Computed values

r2SCAN+D3 predicts that AlO(OH) (Pmn21) has a formation energy of -2.5 eV atom⁻¹. As measured, AlO(OH) (boehmite, Cmcm) has a formation enthalpy of -1000 kJ/mol (298 K).
r²SCAN predicts that tetragonal LaFe2As2 (I4/mmm) has a formation energy of -0.7 eV atom⁻¹.